CaAl$_{2}$SiO$_{6}$ (Cc)
functional: r2SCAN
field gradient Vzz (Ca): 4.03 ×10²¹ V/m²
field gradient's asymmetry (Ca): 0.48
quadrupole coupling size (Ca): 3.97 MHz
highest NQR line (Ca): 0.830 MHz
field gradient Vzz (Si): -4.08 ×10²¹ V/m²
field gradient's asymmetry (Si): 0.28